{"compound": "trigonal S2 Se1 Zn3", "space_group": "P3m1", "method": "DFT (PBEsol)", "volume of the unit cell (12 atoms) [Å³]": 243.2}
{"compound": "In3GaAl2As5P", "space_group": "Cm", "method": "PET-OMAD-S (machine-learned potential)", "cell volume [Å³]": 598.4, "number of formula units Z": 2}
{"compound": "Si3Ge5", "space_group": "Amm2", "method": "Tersoff (force field)", "volume of the conventional unit cell (16 atoms) [Å³]": 368.0}
{"compound": "cubic Co1 O5 Sr3", "space_group": "P-43m", "method": "r²SCAN+U", "unit cell volume [Å³]": 149.6, "number of formula units Z": 1}
{"compound": "hexagonal Co3 Mo4", "space_group": "P6/mmm", "method": "DFT (LDA)", "volume of the conventional unit cell (7 atoms) [Å³]": 88.89}
{"compound": "Cu3Au-type TiPt3", "method": "DFT (r2SCAN)", "volume of the unit cell (Z = 1) [Å³]": 60.28}
{"compound": "tetragonal I2 Pt2 Se1", "space_group": "I41/amd", "method": "DFT (r2SCAN)", "unit cell volume [Å³]": 696.6, "number of atoms in the cell": 20}
{"compound": "tetragonal Nb2 Ru1 Ta2", "space_group": "I4/mmm", "method": "DFT (PBEsol)", "remark": "doubtful: it relaxed to a cell whose proportions differ from the given one's by over 8%", "cell volume V [Å³]": 166.1, "number of atoms in the cell": 10, "volume per atom [Å³]": 16.61}
{"compound": "HInO2", "space_group": "Pmn21", "method": "DFT (LDA)", "cell volume [Å³]": 76.16, "number of atoms in the cell": 8, "volume per atom [Å³]": 9.520}
{"compound": "Ba2MgO3", "space_group": "C2/c", "method": "DFT (r2SCAN)", "volume of the unit cell [Å³]": 849.1, "number of formula units Z": 8, "volume per atom [Å³]": 17.69}
{"compound": "trigonal B1 Ir16 O48 Y7", "space_group": "P31m", "method": "DFT (r2SCAN)", "volume of the conventional unit cell [Å³]": 889.9, "number of formula units Z": 1}
{"compound": "tetragonal Ag1 As2 Sc1", "space_group": "P4/nmm", "method": "DFT (PBEsol)", "unit-cell volume (Z = 2) [Å³]": 143.7, "volume per atom [Å³]": 17.96}
{"compound": "tetragonal Au1 Br6 Cu1 K2", "space_group": "I4/mmm", "method": "DFT (LDA)", "unit cell volume [Å³]": 550.7, "number of formula units Z": 2}
{"compound": "triclinic Cu2 S2 Se2 Si1 Zn1", "space_group": "P1", "method": "DFT (PBEsol)", "unit-cell volume (Z = 1) [Å³]": 153.0}
{"compound": "tetragonal YB4 (yttrium tetraboride)", "space_group": "P4/mbm", "method": "PET-MAD-S 1.6 (machine-learned potential)", "volume of the unit cell (Z = 4) [Å³]": 203.7}
{"compound": "hexagonal Mo1 Pt1 Se4", "space_group": "P-6m2", "method": "DFT (LDA)", "unit cell volume (Z = 1) [Å³]": 117.6}
{"compound": "NH4CuF3", "space_group": "Pna21", "method": "DFT (r2SCAN)", "unit cell volume (36 atoms) [Å³]": 280.1, "volume per atom [Å³]": 7.780}
{"compound": "trigonal Cl1 F1 O3 Si2", "space_group": "P3", "method": "vdW-DF-cx", "volume of the conventional unit cell (7 atoms) [Å³]": 141.0}
{"compound": "triclinic As1 Bi1 Pb2 Sb2 Zn2", "space_group": "P1", "method": "DFT (PBEsol)", "cell volume V (8 atoms) [Å³]": 251.1, "volume per atom [Å³]": 31.38}
{"compound": "ZnGeTeO6", "space_group": "P312", "method": "DFT (r2SCAN)", "cell volume [Å³]": 97.02, "number of atoms in the cell": 9}
{"compound": "trigonal Sc3 Se2 Si1", "space_group": "P-3m1", "method": "r²SCAN+rVV10", "conventional cell volume [Å³]": 122.5, "number of atoms in the cell": 6}
{"compound": "monoclinic Al1 As1 S1 Zn1", "space_group": "Cc", "method": "DFT (r2SCAN)", "conventional cell volume [Å³]": 338.6, "number of formula units Z": 4, "volume per atom [Å³]": 21.16}
{"compound": "cubic Ag1 Br6 Ce1 Fr2", "space_group": "Fm-3m", "method": "r²SCAN+U", "cell volume V (Z = 4) [Å³]": 1522}
{"compound": "rhombohedral Ca2 Ga3 Ru1", "space_group": "R-3m", "method": "PET-OMat-S (machine-learned potential)", "unit cell volume (hexagonal axes, Z = 3) [Å³]": 349.9}
{"compound": "rhombohedral As1 Ni1 O3", "space_group": "R3", "method": "r²SCAN+U", "conventional cell volume (hexagonal axes, 30 atoms) [Å³]": 310.5}
{"compound": "rhombohedral Ge1 O6 Sn1 Zn2", "space_group": "R3", "method": "SevenNet-0 (machine-learned potential)", "unit cell volume (hexagonal axes) [Å³]": 333.8, "number of atoms in the cell": 30}
{"compound": "tetragonal Sc1 Se2 Tl1", "space_group": "I4/mcm", "method": "vdW-DF2", "unit cell volume (16 atoms) [Å³]": 513.6, "volume per atom [Å³]": 32.10}
{"compound": "orthorhombic Ag2 Au2 Se1 Te1", "space_group": "Cmm2", "method": "r²SCAN+D3(BJ)", "cell volume V (12 atoms) [Å³]": 304.0, "volume per atom [Å³]": 25.33}
{"compound": "monoclinic PbNb2O6 (lead metaniobate)", "space_group": "C2/c", "method": "DFT (r2SCAN)", "volume of the unit cell [Å³]": 475.9, "number of atoms in the cell": 36, "volume per atom [Å³]": 13.22}
{"compound": "CdO", "space_group": "Fm-3m", "method": "SCAN", "cell volume V (8 atoms) [Å³]": 103.8}
{"compound": "monoclinic Sb1 Se3 Y1", "space_group": "P21/m", "method": "r²SCAN+D4", "volume of the conventional unit cell (10 atoms) [Å³]": 286.4}
{"compound": "tetragonal Ca1 Cs2 H4", "space_group": "I4/mmm", "method": "DFT (PBEsol)", "conventional cell volume (Z = 2) [Å³]": 312.1}